{"formula": "β-Ga₂O₃", "sg": "C2/m", "case": "titanium–fluorine defect pair (TiGa–FO)", "xc": "HSE06 hybrid DFT", "trap level E_t − E_v (+1/+2) [eV]": 2.87, "trap depth E_c − E_t (+1/+2) [eV]": 1.31}
{"formula": "α-MoO₃", "case": "antimony substituting for molybdenum (SbMo)", "xc": "r2SCAN+rVV10 with HSE06 band edges", "trap level E_t − E_v (-1/0) [eV]": 2.04, "trap depth E_c − E_t (-1/0) [eV]": 1.23}